When Ca<sub>2</sub>Cu<sub>3</sub>AuGe<sub>4</sub> (P-4m2, No. 115) is calculated with r2SCAN meta-GGA, the average Bader volume of Ca is 13.7 Å^3, the average Bader volume of Cu is 15.8 Å^3, the average Bader volume of Au is 23.4 Å^3 and the average Bader volume of Ge is 20.4 Å^3.
We ran r2SCAN meta-GGA on RaHg<sub>2</sub>F<sub>8</sub> (I422, No. 97) and found that its average Bader volume of Ra is 29.1 Å^3, its average Bader volume of Hg is 16.9 Å^3 and its average Bader volume of F is 15.8 Å^3.
We ran r²SCAN+rVV10 on C<sub>30</sub>H<sub>40</sub>S<sub>2</sub> (P-1, No. 2) and found that its average Bader volume of C is 9.3 Å^3, its average Bader volume of H is 6.8 Å^3 and its average Bader volume of S is 23.7 Å^3.
We ran r²SCAN+rVV10 on Ca5Sb2 (C2/c) and found that its average Bader volume of Ca is 23.8 Å^3 and its average Bader volume of Sb is 58.0 Å^3.
We ran r2SCAN meta-GGA on La<sub>2</sub>NiAu<sub>3</sub>Ge<sub>4</sub> (P-4m2, No. 115) and found that its average Bader volume of La is 22.0 Å^3, its average Bader volume of Ni is 15.5 Å^3, its average Bader volume of Au is 23.6 Å^3 and its average Bader volume of Ge is 17.9 Å^3.
We ran r²SCAN+U on LuWO<sub>4</sub> (I4<sub>1</sub>/a, No. 88) and found that its average Bader volume of Lu is 11.3 Å^3, its average Bader volume of W is 11.0 Å^3 and its average Bader volume of O is 12.4 Å^3.
We ran r2SCAN meta-GGA on YNiRh2B (P4/mmm) and found that its average Bader volume of Y is 13.3 Å^3, its average Bader volume of Ni is 13.2 Å^3, its average Bader volume of Rh is 17.9 Å^3 and its average Bader volume of B is 7.1 Å^3.
We ran r2SCAN meta-GGA on Ti<sub>4</sub>CuC<sub>3</sub> (P6<sub>3</sub>/mmc, No. 194) and found that its average Bader volume of Ti is 8.7 Å^3, its average Bader volume of Cu is 19.5 Å^3 and its average Bader volume of C is 12.7 Å^3.
When YRhB<sub>4</sub> (I4/mmm, No. 139) is calculated with r2SCAN meta-GGA, the average Bader volume of Y is 13.5 Å^3, the average Bader volume of Rh is 16.1 Å^3 and the average Bader volume of B is 8.9 Å^3.
When CuPdF<sub>6</sub> (R-3, No. 148) is calculated with r2SCAN meta-GGA, the average Bader volume of Cu is 8.1 Å^3, the average Bader volume of Pd is 10.6 Å^3 and the average Bader volume of F is 12.7 Å^3.
When Er2YbS4 (Pnma) is calculated with r2SCAN meta-GGA, the average Bader volume of Er is 14.8 Å^3, the average Bader volume of Yb is 16.0 Å^3 and the average Bader volume of S is 28.2 Å^3.
When monoclinic gallium monotelluride (C2/m, No. 12) is calculated with r²SCAN+rVV10, the average Bader volume of Ga is 19.2 Å^3 and the average Bader volume of Te is 41.7 Å^3.